Task: estimate the r2SCAN+rVV10 result for K3PmBi2Se6 in C2/m.
Answer: effective mass of holes in the a direction 0.65 m_e and hole effective mass along b 0.65 m_e

Task: estimate the r2SCAN meta-GGA result for K3Nd(PO4)2 in P21/m, no. 11.
Answer: hole band mass in a direction inclined at 2° to [100] 7.6 m_e, hole effective mass along b 10 m_e and m_h* (2° from c*) 27 m_e

Task: estimate the r2SCAN+U result for FeTaO4 in Pnc2.
Answer: hole effective mass along the c axis 1.1 m_e, effective mass of holes in the a direction 2.7 m_e and hole effective mass along b 3.3 m_e